DFT results

According to r²SCAN, YPd2Ga2 (#139) has a smallest gallium–gallium separation d_min of 2.49 Å, a minimum Pd–Ga interatomic distance of 2.50 Å and a minimum Y–Ga interatomic distance of 3.20 Å. According to r2SCAN+rVV10, C15H15FN4O2S2 (P-1) has a minimum C–H interatomic distance of 1.08 Å, a minimum C–O interatomic distance of 1.22 Å, a minimum C–N interatomic distance of 1.32 Å, a minimum C–F interatomic distance of 1.34 Å, a smallest carbon–carbon separation d_min of 1.38 Å and a minimum C–S interatomic distance of 1.67 Å. At the HSE level, CuZrF6 (#2) shows a calculated electronic band gap of 4.7 eV. According to r²SCAN, YHf2N3 (#71) has a modulus of rigidity of 168 GPa, an E of 410 GPa, a ν of 0.22, a crystallographic density Dx of 10.9 g cm⁻³, a K of 241 GPa and an A^U of 0.12. At the r²SCAN level, Cr2FeCo9 (#123) shows an absorptive part of the interband relative permittivity at 0.5 eV of 98, an absorptive part of the interband relative permittivity at 0.75 eV of 60, an absorptive part of the interband relative permittivity at 1 eV of 52, an absorptive part of the interband relative permittivity at 1.25 eV of 46, an absorptive part of the interband relative permittivity at 1.5 eV of 46 and an absorptive part of the interband relative permittivity at 2 eV of 30. According to the study of doping limits (r2SCAN+rVV10, against HSE06's band edges), ordered Mg0.2Cd0.8S (#119) has an n-type pinning energy below the CBM of -0.66 eV and a p-type doping limit relative to the valence band maximum of 0.13 eV. At the r²SCAN level, AcVOSe2 (#12) shows a formation enthalpy of -2.2 eV per atom. At the r²SCAN level, a neutral Al vacancy in Ac3Al2RhO9 (P-3m1) (Al-rich) shows a defect formation energy without geometry optimisation of 11.93 eV. At the r²SCAN level, Sr5In2As (#140) shows a cohesive energy of 2.72 eV per atom and a crystallographic density Dx of 4.27 g cm⁻³. At the r²SCAN level, Hf2Fe2CoRhAl2 (#115) shows a modulus of rigidity of 126 GPa, an E of 312 GPa, a ν of 0.23, a crystallographic density Dx of 10.3 g cm⁻³, a K of 196 GPa and an A^U of 0.00. At the EAM (force field) level, FePd4Ni4 (#12) (+2% biaxial strain in the (100) plane) shows a volume per atom of 13 A^3/atom. At the r²SCAN level, Li2RhH4 (I4/mmm) shows a ⟨q_Bader⟩(Li) of 0.89 e, a ⟨q_Bader⟩(Rh) of -0.16 e and a ⟨q_Bader⟩(H) of -0.41 e. According to r²SCAN, MgIr2Sn (#123) has an absorptive part of the interband relative permittivity at 0.5 eV of 88, an absorptive part of the interband relative permittivity at 0.75 eV of 38, an absorptive part of the interband relative permittivity at 1 eV of 19, an absorptive part of the interband relative permittivity at 1.25 eV of 14, an absorptive part of the interband relative permittivity at 1.5 eV of 12 and an absorptive part of the interband relative permittivity at 2 eV of 13. According to r2SCAN+rVV10, Y5Pd2Te2 (#64) has a ⟨q_Bader⟩(Y) of 1.58 e, a ⟨q_Bader⟩(Pd) of -2.37 e and a ⟨q_Bader⟩(Te) of -1.57 e. At the r2SCAN+D4 level, CsRb2SbF6 (#146) shows a static k value of 8. At the r²SCAN level, Ta4In (#12) shows a bulk modulus B0 of 176 GPa.